Q: What does DFT-r2SCAN give for rhombohedral intermetallic Ni3Au2Al2 (R-3m)?
A: The formation energy per atom is -0.32 eV atom⁻¹.

Task: estimate the PET-OMAD-S (machine-learned potential) result for monoclinic ordered Sn2.5Ge0.5C2 (Cm).
Answer: formation energy per atom 0.71 eV atom⁻¹

Task: estimate the DFT-HSE06 result for tetragonal Fr4OCl2 (I4/mmm).
Answer: formation energy per atom -1.45 eV atom⁻¹

Task: estimate the DFT-r2SCAN result for orthorhombic EuScO3.
Answer: bulk modulus 170 GPa

Q: What does DFT-r2SCAN give for CaPt4Sb2 (P42/mnm)?
A: The Pt 5d electron count per atom (filled states) is 9.1, the Pt 5d-band center vs. EF (occupied states) is -3.52 eV, the Sb 5s electron count per atom (filled states) is 1.6, the Sb 5s-band center vs. EF (occupied states) is -10.72 eV, the Sb 5p electron count per atom (filled states) is 3.6 and the Sb 5p-band center vs. EF (occupied states) is -4.69 eV.

Task: estimate the DFT-HSE06 result for tin substituting for gallium at the Pt(110)/β-Ga2O3(100) interface (at a coverage of 1.89 × 10¹⁴ atoms cm⁻²) (remark: the reference site may not be converged; a lone dopant may differ; an idealized interface; the same calculation in r2SCAN failed its lab check on Si and Ge).
Answer: ΔE_seg (bulk β-Ga2O3 → interface) -1.81 eV

Task: estimate the DFT-HSE06 result for AgSeO4 (Pnma).
Answer: size of the largest magnetic moment inside any silver atomic sphere 0.55 Bohr magnetons

Task: estimate the r2SCAN+rVV10 result for triclinic C11H19ClNNbOSi (P-1).
Answer: Si 3p electron count per atom (filled states) 1.5, VBM-referenced center of mass of the occupied Si 3p partial DOS -4.06 eV, C 2p electron count per atom (filled states) 3.1, VBM-referenced center of mass of the occupied C 2p partial DOS -4.11 eV, O 2p electron count per atom (filled states) 5.0 and VBM-referenced center of mass of the occupied O 2p partial DOS -3.61 eV

Q: What does DFT (LDA) give for tetragonal SrGa2 (strontium digallide) (I41/amd)?
A: The mean atomic volume is 23.7 Å³/atom.

Q: What does DFT-r2SCAN give for tetragonal lanthanum palladium silver arsenide (La2Pd3AgAs4) (P-4m2)?
A: The La 5d electron count per atom (filled states) is 2.1, the La 5d-band center vs. EF (occupied states) is -2.94 eV, the La 4f electron count per atom (filled states) is 0.2, the La 4f-band center vs. EF (occupied states) is -1.86 eV, the Pd 4d electron count per atom (filled states) is 9.2 and the Pd 4d-band center vs. EF (occupied states) is -3.68 eV.

Task: estimate the r2SCAN+D4 result for triclinic LaSeO3F (P-1).
Answer: computed smallest direct gap 4.735 eV

Task: estimate the DFT-r2SCAN result for tetragonal intermetallic Pd5AuCu2 (I4/mmm).
Answer: length of lattice vector a 5.443 Å and unit-cell parameter c 7.814 Å

Task: estimate the r2SCAN+D3(BJ) result for trigonal GeBiSe3 (P-31m).
Answer: electron band mass 0.15 m_e

Q: What does DFT (LDA) give for Ba2IrPdO6 (Fm-3m) (on the lattice of Ba2IrNiO6)?
A: The DOS near EF (about ±0.2 eV) is 1.179 states/eV per atom.

Task: estimate the PET-OMAD-S (machine-learned potential) result for Ti3Mn (Immm) (at 6 GPa).
Answer: min. optical phonon freq. at Γ (imag. as negative) 168.4 cm^-1

Task: estimate the r2SCAN+rVV10 result for orthorhombic KAgCl2 (potassium dichloroargentate) (Cmcm).
Answer: principal EFG component Vzz at the K site -1.17 ×10²¹ V/m², EFG asymmetry parameter η at the K site 0.79, magnitude of e²qQ/h at the K site 1.70 MHz, highest K NQR frequency 0.937 MHz, principal EFG component Vzz at the Ag site 5.20 ×10²¹ V/m² and EFG asymmetry parameter η at the Ag site 0.17

Task: estimate the r2SCAN+U result for trigonal Ba3NiSb2O9 (P-3m1).
Answer: bulk modulus 141 GPa

Task: estimate the BLYP result for trigonal Ca2MgBeSb2H2 (P3m1) (superlattice period 3 + 3) (remark: doubtful: it includes the strain energy of another functional's geometry).
Answer: formation energy per atom -0.57 eV atom⁻¹

Q: What does DFT-r2SCAN give for MgCd2HgS4 (I-42m)?
A: The median of the optical transition energies is 6.095 eV.

Q: What does DFT-r2SCAN give for orthorhombic cesium cobalt plutonium sulfide (CsCoPu2S4) (Cmcm)?
A: The net magnetization is 0.00 μB per atom.

Q: What does DFT-HSE06 give for tetragonal HoOsGeH (P4/nmm)?
A: The mean atomic volume is 14.9 Å³/atom.

Task: estimate the r2SCAN + spin-orbit coupling result for triclinic C14H16CdN10O8 (P-1).
Answer: valence-band spin splitting Δv 0.00 meV, linear spin-splitting coefficient for holes 0.00 eV Å, spin splitting ΔCB 0.00 meV and spin-splitting coefficient α for conduction electrons 0.00 eV Å

Task: estimate the r2SCAN+rVV10 result for monoclinic barium aluminum selenide (Ba3Al2Se6) (C2/c).
Answer: electron density-of-states effective mass 2.0 m_e, conduction-band effective DOS at 300 K 6.9e+19 cm^-3, energy offset of the second conduction band from the first 0.04 eV, hole mass 1.3 m_e, density of states effective mass of holes 1.5 m_e and valence band effective density of states Nv at 300 K 4.4e+19 cm^-3

Task: estimate the DFT-r2SCAN result for InIr4Se8 (F-43m).
Answer: color coordinate L* 67, CIE 1976 a* coordinate 0.00, CIELAB b* 0.00 and metric chroma C*ab 0.00